First-principles data

Q: What does DFT (PBEsol) give for Zr2GeSiO8 (Pm)?
A: The unit cell volume is 128.1 Å³ and the number of atoms in the cell is 12.

Task: estimate the HISS result for CdMgRh8Sn2Zn4 (I4/mmm).
Answer: unit cell volume 462.2 Å³, number of atoms in the cell 32 and volume per atom 14.44 Å³

Task: estimate the PET-MAD-S 1.6 (machine-learned potential) result for P2PdSi3 (P1).
Answer: unit cell volume 205.8 Å³ and number of atoms in the cell 12

Task: estimate the r2SCAN+U result for Mg4MnO5 (C2/m).
Answer: unit cell volume 193.4 Å³ and number of formula units Z 2

Task: estimate the DFT (PBE) result for Si2Zr3 (P4/mbm).
Answer: unit cell volume (Z = 2) 187.4 Å³

Task: estimate the r2SCAN+SOC result for GaInTe3 (R32).
Answer: unit cell volume (hexagonal axes) 914.9 Å³ and number of atoms in the cell 30

Q: What does DFT (PBEsol) give for HfN3Nb2 (I4/mmm)?
A: The unit cell volume (12 atoms) is 130.0 Å³.

Task: estimate the r2SCAN meta-GGA result for KPd4F12 (R-3).
Answer: unit cell volume (hexagonal axes, 51 atoms) 741.5 Å³

Q: What does r2SCAN meta-GGA give for Ba4Fe2Mn2Ni2O21Sm4Zn2 (P-4m2)?
A: The unit cell volume (37 atoms) is 465.5 Å³.

Q: What does r2SCAN meta-GGA give for Zr6FeZn5 (Immm)?
A: The unit cell volume is 434.6 Å³ and the number of formula units Z is 2.

Q: What does r2SCAN+rVV10 give for cesium bromodiiodide (Cmc21)?
A: The unit cell volume (16 atoms) is 723.7 Å³.

Task: estimate the DFT (PBEsol) result for CuTiZr (P4/nmm).
Answer: unit cell volume 100.8 Å³ and number of formula units Z 2